crystal & symmetry & method & result \\
\hline
TiBi$_2$ & #140 & MACE-MPA-0 (machine-learned potential) & conventional cell volume (Z = 4) 293.8 Å³; volume per atom 24.48 Å³ \\
hexagonal VB$_2$ & - & PBEsol & conventional cell volume 23.03 Å³; number of atoms in the cell 3; volume per atom 7.675 Å³ \\